Simulation summary

Crystal  Symmetry  Method  R at λ = 450 nm [%]  R at λ = 550 nm [%]  R at λ = 633 nm [%]  R at λ = 650 nm [%]
Sc5Ir4Pt  P4/mmm  DFT-r2SCAN  30  53  65  67
TiTaMn2  #123  DFT-r2SCAN  58  55  53  52